According to PBEsol, Co at the Si position (Co_Si) (site 3 of 5) in ordered Sn₀.₂Si₀.₈ (I4̄m2) (doped with 6.25% cobalt) has a calculated ε(lowest unoccupied) − ε(highest occupied) of 0.000 eV.